- B₅GaN₃P₃ (space group Amm2): DFT (LDA) volume of the conventional unit cell (Z = 2) 301.5 Å³
- beta-lithium antimonide: DFT (LDA) volume of the conventional unit cell (16 atoms) 262.1 Å³
- AgRh₂Ru₃ (space group P3m1): MACE-MPA-0 (machine-learned potential) volume of the conventional unit cell 87.21 Å³, number of atoms in the cell 6
- C₂₂H₃₂Te₄ (space group P-1): r2SCAN+D3(BJ)-ATM volume of the conventional unit cell (58 atoms) 603.0 Å³, volume per atom 10.40 Å³
- MoN₆Zr₅ (space group P-6m2): DFT-PBEsol volume of the conventional unit cell 137.2 Å³, number of atoms in the cell 12
- CdCu₂S₄Ti (space group I-42m): PET-MAD-S 1.6 (machine-learned potential) volume of the conventional unit cell 320.4 Å³, number of atoms in the cell 16
- HfTe₈Ti₄ (space group C2): r2SCAN+rVV10 volume of the conventional unit cell (Z = 2) 703.8 Å³
- Cd₂SSe₂TeZn₂ (space group P1): HISS volume of the conventional unit cell 207.5 Å³, number of atoms in the cell 8, volume per atom 25.94 Å³
- Y3ScP4 (space group Cmmm): DFT-r2SCAN volume of the conventional unit cell (Z = 2) 350.7 Å³
- Al₂NbO₈Ta (space group P2): MACE-MPA-0 (machine-learned potential) volume of the conventional unit cell 124.9 Å³, number of atoms in the cell 12
- AuMoTi₂ (space group P4/mmm): mBEEF volume of the conventional unit cell (Z = 1) 63.88 Å³
- RbVCrO6 (space group Imma): DFT (LDA) volume of the conventional unit cell (Z = 4) 454.1 Å³, volume per atom 12.61 Å³
- CuS₂ (copper disulfide) (space group Pnma): r2SCAN+rVV10 volume of the conventional unit cell 198.6 Å³, number of formula units Z 4
- Cd2Zn4Se3Te3 (space group P3m1): DFT-PBEsol volume of the conventional unit cell (Z = 1) 324.8 Å³
- AlNiP (space group P-6m2): DFT (LDA) volume of the conventional unit cell 39.24 Å³, number of formula units Z 1
- Ni₂O₄Pd (space group P4/mmm): r2SCAN+U volume of the conventional unit cell (Z = 1) 71.68 Å³
- SnBr₂ (tin(II) bromide) (space group Pnma): r2SCAN+rVV10 volume of the conventional unit cell (12 atoms) 374.0 Å³
- LaPd2PtAuAg (space group Cm): r2SCAN+SOC volume of the conventional unit cell (Z = 2) 226.5 Å³, volume per atom 18.87 Å³
- In₂KMg₂NaPb₂Se₈ (space group C2/m): DFT-r2SCAN volume of the conventional unit cell 801.9 Å³, number of atoms in the cell 32, volume per atom 25.06 Å³
- Cu₂HgSe₂SiTe₂ (space group P1): DFT-r2SCAN volume of the conventional unit cell 202.3 Å³, number of formula units Z 1
- CsMgBr₃ (cesium magnesium bromide) (space group P6₃/mmc): PET-OMAD-S+D3(BJ) (machine-learned potential) volume of the conventional unit cell 295.9 Å³, number of atoms in the cell 10
- Li₃BO₃ (lithium orthoborate) (space group P2₁/c): RPBE volume of the conventional unit cell (Z = 4) 261.5 Å³
- Al₄GaN₂P₃ (space group I-4m2): DFT-PBEsol volume of the conventional unit cell 313.7 Å³, number of atoms in the cell 20
- 1T-titanium disulfide (space group P-3m1): HSE06+D3 volume of the conventional unit cell 57.75 Å³, number of formula units Z 1, volume per atom 19.25 Å³
- Ba₂O₆PtZr (space group Fm-3m): PET-OMAD-S (machine-learned potential) volume of the conventional unit cell (Z = 4) 543.9 Å³
- Nb2GaGe2Si (space group Pmma): DFT-r2SCAN volume of the conventional unit cell (Z = 2) 193.0 Å³
- AgAlTe2 (space group I-42d): DFT-PBEsol volume of the conventional unit cell (Z = 4) 477.9 Å³, volume per atom 29.87 Å³
- LuSbO4 (space group I41/a): DFT-r2SCAN volume of the conventional unit cell 290.2 Å³, number of formula units Z 4
- TaAs (space group I41md): DFT-r2SCAN volume of the conventional unit cell (Z = 4) 138.8 Å³
- Rh2ZnPdBi8 (space group Pmmm): DFT-PBEsol volume of the conventional unit cell 305.1 Å³, number of formula units Z 1
- SSnTe (space group P2₁/c): rev-vdW-DF2 volume of the conventional unit cell (12 atoms) 387.3 Å³, volume per atom 32.27 Å³
- clinokurchatovite (B₂CaMgO₅): DFT-HSE06 volume of the conventional unit cell 737.3 Å³, number of formula units Z 8